Calculated properties

r2SCAN+rVV10 gives Ru₄Ir₆Sb₁₁Te₉ in P1, #1 a unit cell volume (30 atoms) of 676.8 Å³.
GFN1-xTB (tight binding) gives B1 gallium arsenide a unit cell volume (8 atoms) of 157.1 Å³ and a volume per atom of 19.63 Å³.
r2SCAN gives the Mo-Cu compound MoCu in Pmma, #51 a unit cell volume of 54.43 Å³ and a number of formula units Z of 2.
PET-OMat-S (machine-learned potential) predicts that Ba₄In₅GaSi₂ (barium indium gallium silicide) in Imm2, #44 has a unit cell volume of 793.6 Å³, a number of atoms in the cell of 24 and a volume per atom of 33.07 Å³.
r2SCAN gives the Sc-Ta-Ag compound ScTaAg in P4/nmm, #129 a unit cell volume of 116.0 Å³, a number of formula units Z of 2 and a volume per atom of 19.33 Å³.
HSEsol predicts that GaAlSb2 in R3m has a unit cell volume (hexagonal axes, 12 atoms) of 340.8 Å³.
r2SCAN+rVV10 gives Ni₃TiTe₅ (nickel titanium telluride) in P6₃mc, #186 a unit cell volume (18 atoms) of 369.0 Å³ and a volume per atom of 20.50 Å³.
r2SCAN gives Ag2HgSiSeS3 in Cm a unit cell volume of 370.1 Å³ and a number of formula units Z of 2.
vdW-DF2 gives MgSnZn₂O₄ (magnesium tin zinc oxide) in Pmm2, #25 a unit cell volume of 121.9 Å³ and a number of atoms in the cell of 8.
PET-OMat-S+D3(BJ) (machine-learned potential) predicts that gray As in R-3m has a unit cell volume (hexagonal axes, 6 atoms) of 126.8 Å³.
r2SCAN predicts that β-silicon nitride has a unit cell volume of 145.6 Å³ and a number of atoms in the cell of 14.
r2SCAN+SOC predicts that the Au-Cu-Zn compound Au₂CuZn₄ in R3̄m, #166 has a unit cell volume (hexagonal axes, 21 atoms) of 329.4 Å³.
r2SCAN gives TiGe₃ (titanium germanide) in I4/mmm, #139 a unit cell volume of 135.1 Å³, a number of formula units Z of 2 and a volume per atom of 16.89 Å³.
PET-OMAD-S (machine-learned potential) gives Na₂BrF in P4/mmm, #123 a unit cell volume of 82.95 Å³, a number of formula units Z of 1 and a volume per atom of 20.74 Å³.
HSE06 gives BaNb₂O₆ (barium metaniobate) in C2/m, #12 a unit cell volume of 280.9 Å³, a number of atoms in the cell of 18 and a volume per atom of 15.60 Å³.
r2SCAN+rVV10 gives HfSe2S in P21/m a unit cell volume of 178.3 Å³ and a number of atoms in the cell of 8.
r2SCAN gives SrCoPdAs₂ (strontium cobalt palladium arsenide) in I4̄m2, #119 a unit cell volume (10 atoms) of 196.6 Å³.
r2SCAN gives La5Lu3Si8O28 in P1 a unit cell volume (44 atoms) of 571.6 Å³ and a volume per atom of 12.99 Å³.
MACE-MPA-0 (machine-learned potential) gives the Fe-Co-Pt compound FeCoPt in P3m1, #156 a unit cell volume of 39.74 Å³, a number of atoms in the cell of 3 and a volume per atom of 13.25 Å³.
PET-OMat-S (machine-learned potential) predicts that Li4VO4 in I-4 has a unit cell volume of 230.9 Å³ and a number of formula units Z of 2.
PET-OMat-S (machine-learned potential) predicts that ordered Si₀.₂₅Ge₀.₇₅ in P3m1, #156 has a unit cell volume of 91.47 Å³ and a number of atoms in the cell of 4.
vdW-DF2 gives ZrVSe₂Te₂ in P3m1, #156 a unit cell volume of 176.5 Å³, a number of formula units Z of 1 and a volume per atom of 29.42 Å³.
PBEsol predicts that BeZnS₂ (beryllium zinc sulfide) in R3m, #160 has a unit cell volume (hexagonal axes) of 200.2 Å³ and a number of formula units Z of 3.
PBE gives In7GaAsSb7 in R3m a unit cell volume (hexagonal axes) of 1676 Å³ and a number of formula units Z of 3.